compound & space group & functional & gap slope with pressure [meV/GPa] & computed gap slope with log volume [eV] & computed least direct gap slope with log volume [eV] & hydrostatic bulk modulus [GPa] \\
\hline
Ba2SrAl2P4 & No. 12 & r²SCAN+rVV10 & -54.3 & 2.49 & 2.34 & 45.8 \\